DFT results

PBE gives MgCu₂SiO₄ (space group #164) a unit-cell volume (8 atoms) of 87.87 Å³.

PET-OMat-S (machine-learned potential) gives Sn3N4 (space group I-43d) a unit-cell volume of 427.5 Å³ and a number of formula units Z of 4.

optB88-vdW predicts that HfSnTe4 (space group P-3m1) has a unit-cell volume of 200.4 Å³ and a number of formula units Z of 1.

PBEsol gives Ta₃VN₄O₄ (space group #8) a unit-cell volume of 308.9 Å³ and a number of formula units Z of 2.

HSE06 gives B₂OS₂ (space group #164) a unit-cell volume of 72.20 Å³ and a number of formula units Z of 1.

r2SCAN+rVV10 gives Pb₅S₂I₆ (space group #12) a unit-cell volume of 929.2 Å³, a number of formula units Z of 2 and a volume per atom of 35.74 Å³.

r2SCAN predicts that ScTaFe₂ (space group #225) has a unit-cell volume (16 atoms) of 230.9 Å³ and a volume per atom of 14.43 Å³.

PBEsol gives Cs₂CaI₄ (space group #139) a unit-cell volume of 688.8 Å³ and a number of formula units Z of 2.

PBEsol predicts that cubic diamond (C) has a unit-cell volume (8 atoms) of 45.77 Å³.

r2SCAN+rVV10 gives InNb₃Te₃ (space group #11) a unit-cell volume (14 atoms) of 352.0 Å³ and a volume per atom of 25.14 Å³.

LDA predicts that BaPbBO3Br (space group P3) has a unit-cell volume of 147.6 Å³ and a number of formula units Z of 1.

SevenNet-l3i5 (machine-learned potential) predicts that ZrNb₃Si₂ (space group #42) has a unit-cell volume (24 atoms) of 411.6 Å³.